When ordered AgCNTe0.25S0.75 in Pm is calculated with HSE06 (remark: doubtful: it includes the strain energy of another functional's geometry), the formation energy referenced to the Pnnm phases of AgCNS and AgCNTe is 8.303 meV per atom.